{"formula": "AlAs (aluminum arsenide)", "case": "+0.8% [001] uniaxial strain", "experiment": "unstrained AlAs (F-43m): band gap 2.16 eV (approximate)", "xc": "HSE06@PBE", "calculated Eg [eV]": 2.1}
{"formula": "beta-boric oxide", "experiment": "B2O3 (amorphous): optical gap 7.2 eV", "xc": "DD-r2SCANH", "calculated Eg [eV]": 12.8}
{"formula": "NaAg2TaO4", "sg": "C2/c, monoclinic", "xc": "PBE", "calculated Eg [eV]": 1.9}
{"formula": "Ac2Th2O6Te", "sg": "P4/nmm", "xc": "DD-r2SCANH with spin-orbit coupling", "calculated Eg [eV]": 3.3}
{"formula": "cubic mercuric telluride", "sg": "F-43m, cubic", "case": "at a pressure of 8 GPa", "experiment": "HgTe (zincblende, F-43m) at ambient pressure: band gap 0.0 eV (298 K, zero-gap, direct)", "xc": "SCAN", "calculated Eg [eV]": 0.0}
{"formula": "IrPS", "sg": "P2_13, cubic", "case": "start: r²SCAN", "xc": "GW (G₀W₀@r2SCAN)", "calculated Eg [eV]": 2.5}
{"formula": "ZrSi (zirconium monosilicide)", "sg": "Pnma, orthorhombic", "case": "in the TiSi lattice", "experiment": "unstrained ZrSi (phase not stated): band gap 0 eV (metallic, no gap)", "xc": "LDA", "calculated Eg [eV]": 0.0}
{"formula": "Cs2LiInF6", "sg": "Fm-3m, cubic", "xc": "HSE06", "calculated Eg [eV]": 7.7}